DFT results

[r2SCAN+rVV10] BiLa₇Sb₂N₂ (I4/mmm, #139): energy above the ground-state hull = 49 meV per atom, cohesive energy = 5.22 eV atom⁻¹, D(EF) = 0.84 per eV per atom, unrenormalised electronic heat capacity coefficient = 23.9 mJ/(mol K²), density = 7.17 g/cm^3, SOC-corrected formation energy = -1.265 eV atom⁻¹
[r²SCAN] InAg₂RhLa₄ (R3̄m, #166): energy above the ground-state hull = 16 meV per atom, cohesive energy = 4.16 eV atom⁻¹, D(EF) = 0.60 per eV per atom, unrenormalised electronic heat capacity coefficient = 11.28 mJ/(mol K²), density = 7.58 g/cm^3